First-principles data

formula & space group & functional & remark & result \\
\hline
hexagonal yttrium gold silicide YAuSi & P6$_{3}$/mmc & r²SCAN & - & volume of the conventional unit cell (Z = 2) 124.1 Å³ \\
orthorhombic ScAu$_{6}$Zn$_{6}$ intermetallic & Immm & r²SCAN & - & volume of the conventional unit cell 423.3 Å³; number of formula units Z 2; volume per atom 16.28 Å³ \\
tetragonal Sr$_{2}$SiO$_{4}$ & I4/mmm & rigid-ion Morse (force field) & - & volume of the conventional unit cell (14 atoms) 174.8 Å³; volume per atom 12.49 Å³ \\
B3Al2Sb5 & I-4m2 & GGA-PBE & - & volume of the conventional unit cell 456.3 Å³; number of formula units Z 2 \\
orthorhombic Zn$_{3}$CTe & Pmmm & PET-MAD-S 1.6 (machine-learned potential) & - & volume of the conventional unit cell 86.69 Å³; number of formula units Z 1 \\
orthorhombic GeSiO$_{4}$ & C222$_{1}$ & MACE-MPA-0 (machine-learned potential) & - & volume of the conventional unit cell 376.2 Å³; number of formula units Z 4 \\
monoclinic iridium telluride IrTe$_{2}$ & C2/m & PET-OMat-S (machine-learned potential) & - & volume of the conventional unit cell 445.4 Å³; number of formula units Z 6; volume per atom 24.74 Å³ \\
tetragonal Ti$_{3}$Cu$_{4}$ intermetallic & I4/mmm & r²SCAN+rVV10 & - & volume of the conventional unit cell (Z = 2) 189.9 Å³ \\
OsGe & P213 & r²SCAN & - & volume of the conventional unit cell 118.0 Å³; number of formula units Z 4 \\
trigonal Na$_{2}$TeBr$_{6}$ & P$\bar{3}$1m & HSEsol & - & volume of the conventional unit cell (Z = 1) 301.2 Å³; volume per atom 33.47 Å³ \\
AgCu7 & P-6m2 & r²SCAN & - & volume of the conventional unit cell (8 atoms) 108.0 Å³ \\
tetragonal MgGeP$_{2}$ & I$\bar{4}$2d & DFT-LDA & - & volume of the conventional unit cell 342.5 Å³; number of formula units Z 4 \\
rhombohedral La$_{3}$Ni$_{8}$Ga intermetallic & R3m & r²SCAN & - & volume of the conventional unit cell (hexagonal axes, Z = 3) 553.7 Å³ \\
CdSiTe2 & P-6m2 & DFT-LDA & - & volume of the conventional unit cell (8 atoms) 237.4 Å³ \\
hexagonal barium iron molybdenum oxide Ba$_{3}$Fe$_{2}$MoO$_{9}$ & P6$_{3}$/mmc & PBE+U & - & volume of the conventional unit cell 413.4 Å³; number of atoms in the cell 30; volume per atom 13.78 Å³ \\
orthorhombic thallium copper tin sulfide Tl$_{2}$Cu$_{2}$SnS$_{4}$ & Ibam & GGA-PBE & - & volume of the conventional unit cell (Z = 4) 856.1 Å³ \\
rhombohedral indium gallium aluminum oxide In$_{2}$GaAlO$_{6}$ & R3 & SevenNet-0 (machine-learned potential) & - & volume of the conventional unit cell (hexagonal axes) 337.1 Å³; number of formula units Z 3 \\
NbSTe & R3m & PBE+D3(BJ) & - & volume of the conventional unit cell (hexagonal axes) 195.2 Å³; number of formula units Z 3 \\
LiAgVO4 & Imma & r²SCAN & - & volume of the conventional unit cell 322.0 Å³; number of formula units Z 4; volume per atom 11.50 Å³ \\
antiperovskite PtCr$_{3}$N & - & r²SCAN & not the ground state; doubtful & volume of the conventional unit cell 55.20 Å³; number of formula units Z 1; volume per atom 11.04 Å³ \\
hexagonal CeSn intermetallic & P6$_{3}$/mmc & GGA-PBEsol & - & volume of the conventional unit cell (Z = 2) 126.6 Å³; volume per atom 31.64 Å³ \\
monoclinic rubidium copper vanadium oxide Rb$_{2}$CuVO$_{4}$ & P2$_{1}$/c & r²SCAN & - & volume of the conventional unit cell (Z = 4) 584.0 Å³ \\
CdAl4Sb4S & R3m & r²SCAN+rVV10 & - & volume of the conventional unit cell (hexagonal axes, Z = 3) 850.8 Å³ \\
triclinic copper tin fluoride CuSnF$_{6}$ & P$\bar{1}$ & HSE & - & volume of the conventional unit cell (Z = 1) 114.1 Å³ \\